We ran DFT-HSE06 on arsenic on the silicon site neighboring carbon on the silicon site in alpha-quartz silicon(IV) oxide (remark: the host may rearrange around As_Si–C_Si(-1); shallow levels aren't counted) and found that its lowest stable charge state is -1 e.